First-principles data

Compound, Space group, Method, "ε″ (interband, 3 eV)", "ε″ (interband, 5 eV)"
Sr3Mg2Sn4, "C2/m, #12", r²SCAN, 18, 5.0